Calculated properties

antiperovskite Sc3BIn (Pm-3m) was studied in PET-OMAD-S (machine-learned potential), where its lowest zone-centre optic mode frequency (negative when imaginary) equals 108.2 cm⁻¹, its directionally averaged linear coefficient of thermal expansion (CTE) at 300 K equals 6.307 ppm/°C, its Grüneisen coefficient at a temperature of 300 K equals 0.760, its C_p(300 K) equals 112.70 J/(mol K) and its entropy S at T = 298.15 K equals 157.70 J/(mol K).
Experimentally, PbF2 (Fm-3m) has a linear thermal expansion coefficient of 29 10⁻⁶/K (β, 300 K), a Grüneisen parameter of 2.08 (fluorite, thermal expansion data), a heat capacity of 17.75 cal/(mol K) (β, 298 K) and a standard entropy of 114.4 J/(mol K) (β, 298.15 K). Within PBEsol, β-lead difluoride (PbF2) is found to have a lowest zone-centre optic mode frequency (negative when imaginary) of 113.7 cm⁻¹, a directionally averaged linear coefficient of thermal expansion (CTE) at 300 K of 25.80 ppm/°C, a Grüneisen coefficient at a temperature of 300 K of 2.610, a C_p(300 K) of 75.12 J/(mol K) and an entropy S at T = 298.15 K of 110.64 J/(mol K).
Within PBEsol, rhombohedral CdSnF6 (R-3) is found to have a lowest zone-centre optic mode frequency (negative when imaginary) of 97.48 cm⁻¹, a directionally averaged linear coefficient of thermal expansion (CTE) at 300 K of 29.58 ppm/°C, a Grüneisen coefficient at a temperature of 300 K of 0.440, a C_p(300 K) of 172.72 J/(mol K) and an entropy S at T = 298.15 K of 228.08 J/(mol K).
Within PBEsol, cubic VZn3 (Pm-3m) (at 2 GPa) is found to have a lowest zone-centre optic mode frequency (negative when imaginary) of 166.2 cm⁻¹, a directionally averaged linear coefficient of thermal expansion (CTE) at 300 K of 11.57 ppm/°C, a Grüneisen coefficient at a temperature of 300 K of 1.684, a C_p(300 K) of 95.96 J/(mol K) and an entropy S at T = 298.15 K of 120.68 J/(mol K).
tetragonal YRu2Si2 (I4/mmm) was studied in PBEsol, where its lowest zone-centre optic mode frequency (negative when imaginary) equals 142.3 cm⁻¹, its directionally averaged linear coefficient of thermal expansion (CTE) at 300 K equals 6.635 ppm/°C, its Grüneisen coefficient at a temperature of 300 K equals 1.433, its C_p(300 K) equals 112.20 J/(mol K) and its entropy S at T = 298.15 K equals 132.25 J/(mol K).
Ga2NP (R3m) was studied in PET-OMAD-S (machine-learned potential), where its lowest zone-centre optic mode frequency (negative when imaginary) equals 95.31 cm⁻¹, its directionally averaged linear coefficient of thermal expansion (CTE) at 300 K equals 6.642 ppm/°C, its CTE perpendicular to c at 300 K equals 9.488 ppm/°C, its c-axis coefficient of thermal expansion (CTE) at 300 K equals 0.950 ppm/°C, its Grüneisen coefficient at a temperature of 300 K equals 0.971 and its C_p(300 K) equals 82.72 J/(mol K).
Pt5InP (P4/mmm) was studied in PBEsol, where its lowest zone-centre optic mode frequency (negative when imaginary) equals 60.55 cm⁻¹, its directionally averaged linear coefficient of thermal expansion (CTE) at 300 K equals 9.643 ppm/°C, its Grüneisen coefficient at a temperature of 300 K equals 2.667, its C_p(300 K) equals 171.01 J/(mol K) and its entropy S at T = 298.15 K equals 269.22 J/(mol K).
matlockite-type BaFCl (at 6 GPa) was studied in PET-OMAD-S (machine-learned potential), where its lowest zone-centre optic mode frequency (negative when imaginary) equals 81.93 cm⁻¹, its directionally averaged linear coefficient of thermal expansion (CTE) at 300 K equals 14.55 ppm/°C, its Grüneisen coefficient at a temperature of 300 K equals 1.726, its C_p(300 K) equals 71.25 J/(mol K) and its entropy S at T = 298.15 K equals 96.42 J/(mol K).
TiTaCN (P4/mmm) was studied in PBEsol, where its lowest zone-centre optic mode frequency (negative when imaginary) equals 216.5 cm⁻¹, its directionally averaged linear coefficient of thermal expansion (CTE) at 300 K equals 6.073 ppm/°C, its CTE perpendicular to c at 300 K equals 5.923 ppm/°C, its c-axis coefficient of thermal expansion (CTE) at 300 K equals 6.374 ppm/°C, its Grüneisen coefficient at a temperature of 300 K equals 1.939 and its C_p(300 K) equals 74.88 J/(mol K).
Experiment gives GaF3 (R-3c) a heat capacity of 88.8 J/(mol K). alpha-gallium trifluoride (GaF3) was studied in PBEsol, where its lowest zone-centre optic mode frequency (negative when imaginary) equals 137.6 cm⁻¹, its directionally averaged linear coefficient of thermal expansion (CTE) at 300 K equals 19.53 ppm/°C, its CTE perpendicular to c at 300 K equals 28.21 ppm/°C, its c-axis coefficient of thermal expansion (CTE) at 300 K equals 2.187 ppm/°C, its Grüneisen coefficient at a temperature of 300 K equals 0.686 and its C_p(300 K) equals 83.12 J/(mol K).
Within PET-OMAD-S (machine-learned potential), antiperovskite Sc3InC (Pm-3m) is found to have a lowest zone-centre optic mode frequency (negative when imaginary) of 138.2 cm⁻¹, a directionally averaged linear coefficient of thermal expansion (CTE) at 300 K of 7.657 ppm/°C, a Grüneisen coefficient at a temperature of 300 K of 1.151, a C_p(300 K) of 109.95 J/(mol K) and an entropy S at T = 298.15 K of 133.00 J/(mol K).
Within PET-OMAD-S (machine-learned potential), tetragonal WRuN (P4/nmm) is found to have a lowest zone-centre optic mode frequency (negative when imaginary) of 71.96 cm⁻¹, a directionally averaged linear coefficient of thermal expansion (CTE) at 300 K of 5.199 ppm/°C, a Grüneisen coefficient at a temperature of 300 K of 1.740, a C_p(300 K) of 59.94 J/(mol K) and an entropy S at T = 298.15 K of 69.54 J/(mol K).
cubic PdAsS (P213) was studied in PBEsol, where its lowest zone-centre optic mode frequency (negative when imaginary) equals 99.10 cm⁻¹, its directionally averaged linear coefficient of thermal expansion (CTE) at 300 K equals 8.043 ppm/°C, its Grüneisen coefficient at a temperature of 300 K equals 1.317, its C_p(300 K) equals 70.53 J/(mol K) and its entropy S at T = 298.15 K equals 90.45 J/(mol K).
orthorhombic TaMo2 (Fmmm) was studied in PBEsol, where its lowest zone-centre optic mode frequency (negative when imaginary) equals 131.4 cm⁻¹, its directionally averaged linear coefficient of thermal expansion (CTE) at 300 K equals 5.130 ppm/°C, its Grüneisen coefficient at a temperature of 300 K equals 1.615, its C_p(300 K) equals 71.70 J/(mol K) and its entropy S at T = 298.15 K equals 91.35 J/(mol K).
Cd2STe (R3m) was studied in PET-OMAD-S (machine-learned potential), where its lowest zone-centre optic mode frequency (negative when imaginary) equals 28.50 cm⁻¹, its directionally averaged linear coefficient of thermal expansion (CTE) at 300 K equals 7.312 ppm/°C, its Grüneisen coefficient at a temperature of 300 K equals 0.766, its C_p(300 K) equals 96.00 J/(mol K) and its entropy S at T = 298.15 K equals 169.76 J/(mol K).
Within PET-OMAD-S (machine-learned potential), MgAgAs-type LuNiSb is found to have a lowest zone-centre optic mode frequency (negative when imaginary) of 155.9 cm⁻¹, a directionally averaged linear coefficient of thermal expansion (CTE) at 300 K of 11.26 ppm/°C, a Grüneisen coefficient at a temperature of 300 K of 1.743, a C_p(300 K) of 73.17 J/(mol K) and an entropy S at T = 298.15 K of 112.35 J/(mol K).